Simulation summary

Calculations on FePtPdNi in Pmmm with PW91 yield a conventional cell volume (Z = 1) of 54.80 Å³.
With r²SCAN+D3(BJ), we obtain for CsTaOBrCl3 in P1 a unit cell volume of 192.0 Å³ and a number of atoms in the cell of 7.
Calculations on Cr3Si-type Mo3Al with vdW-DF-cx yield a cell volume (Z = 2) of 119.5 Å³.
Calculations on AgTiO(AsO4) in Pna2_1 with r²SCAN+rVV10 yield a conventional cell volume of 862.7 Å³ and a number of atoms in the cell of 64.
Calculations on LiFe5O4F8 in Cmmm with r²SCAN+U yield a cell volume (36 atoms) of 389.5 Å³ and a volume per atom of 10.82 Å³.
With MACE-MPA-0 (machine-learned potential), we obtain for Ba2ZrTiO6 in Amm2 a unit cell volume of 292.2 Å³ and a number of formula units Z of 2.
With DFT (r2SCAN), we obtain for magnesium niobate in P3 a conventional cell volume (Z = 3) of 311.9 Å³.
With DFT (r2SCAN), we obtain for Pt3In4 in R-3m a conventional cell volume (hexagonal axes) of 409.5 Å³, a number of formula units Z of 3 and a volume per atom of 19.50 Å³.
With DFT-PBE, we obtain for Ba2BiTaSe6 in Fm-3m a unit cell volume (40 atoms) of 1240 Å³.
With DFT (r2SCAN), we obtain for BiMgO(AsO4) in P-1 a unit cell volume (16 atoms) of 212.2 Å³.
Calculations on Zr2Ti2C3N in R-3m with DFT-PBEsol yield a cell volume (hexagonal axes, Z = 3) of 267.8 Å³.
Calculations on TaWS3Te in P3m1 with HSE06+D3(BJ) yield a conventional cell volume of 113.3 Å³, a number of formula units Z of 1 and a volume per atom of 18.88 Å³.
With AM05, we obtain for MoTiSiGe3 in C2 a unit-cell volume of 176.7 Å³ and a number of atoms in the cell of 12.
Calculations on Bf-titanium monoboride with DFT (r2SCAN) yield a unit cell volume of 84.91 Å³ and a number of atoms in the cell of 8.
Calculations on Sr7In3O2 in Cmmm with DFT (r2SCAN) yield a volume of the conventional unit cell (24 atoms) of 685.2 Å³.
Calculations on SrAgAs in P6_3/mmc with MACE-MPA-0 (machine-learned potential) yield a unit-cell volume (6 atoms) of 152.9 Å³.
With WC, we obtain for Cs2NaScH6 in Fm-3m a conventional cell volume (Z = 4) of 701.3 Å³.
Calculations on PtNi3 in C2/m with SevenNet-0 (machine-learned potential) yield a volume of the conventional unit cell of 194.0 Å³ and a number of formula units Z of 4.
Calculations on PbGe3 in R3m with DFT-PBE yield a unit-cell volume (hexagonal axes, Z = 3) of 341.4 Å³ and a volume per atom of 28.45 Å³.
Calculations on Na2ScInSe4 in P2/m with DFT (r2SCAN) yield a unit-cell volume (8 atoms) of 188.8 Å³.
Calculations on Ba2ZrS2Se2 in I4/mmm with PET-OMat-S (machine-learned potential) yield a cell volume V of 415.5 Å³ and a number of formula units Z of 2.
Calculations on Cd3SeTe2 in Imm2 with DFT (r2SCAN) yield a cell volume (12 atoms) of 395.9 Å³.
Calculations on magnesium azide in Fddd with HISS (remark: doubtful: it relaxed to a cell whose proportions differ from the given one's by over 8%) yield a cell volume (56 atoms) of 1083 Å³ and a volume per atom of 19.34 Å³.
Calculations on NiPt3 in Pmmm with MACE-MPA-0 (machine-learned potential) yield a unit cell volume of 58.71 Å³, a number of atoms in the cell of 4 and a volume per atom of 14.68 Å³.
With MACE-MPA-0 (machine-learned potential), we obtain for HfNb3O8 in Immm a conventional cell volume (24 atoms) of 297.7 Å³ and a volume per atom of 12.41 Å³.
With PET-OMAD-S (machine-learned potential), we obtain for MoW3O12 in Pm a volume of the conventional unit cell of 223.2 Å³, a number of formula units Z of 1 and a volume per atom of 13.95 Å³.
Calculations on MgHgZn2Se3S in Cm with DFT-PBEsol yield a unit cell volume of 383.0 Å³ and a number of formula units Z of 2.
Calculations on KBaAs in F-43m with PET-OMat-S (machine-learned potential) yield a unit cell volume (Z = 4) of 486.7 Å³.
Calculations on K4CdSb2 in R-3m with PET-MAD-S 1.6 (machine-learned potential) yield a cell volume V (hexagonal axes, 21 atoms) of 943.1 Å³.
With DFT (r2SCAN), we obtain for BaK2SnS2Se2 in C2 a volume of the unit cell (16 atoms) of 547.6 Å³.
Calculations on Ag2SnCl6 in R-3 with hybrid DFT (HSE06) yield a cell volume V (hexagonal axes, Z = 3) of 797.6 Å³.
With MACE-MPA-0 (machine-learned potential), we obtain for Ta4FeCo in I422 a conventional cell volume (Z = 2) of 187.4 Å³.